Calculated properties

ZnBeSi2P4 (I-4), oxygen-for-phosphorus substitution, in the growth that favours it most by r2SCAN with HSE06 band edges → energy of formation for net charge +1 with the electron chemical potential at the VBM 1.72 eV, energy of formation for net charge 0 with the electron chemical potential at the VBM 3.11 eV, energy of formation for net charge -1 with the electron chemical potential at the VBM 4.51 eV, energy of formation for net charge -2 with the electron chemical potential at the VBM 7.21 eV
CoRu3 (P-6m2) by DFT (r2SCAN) → average formation energy E_f for a vacancy set 2.39 eV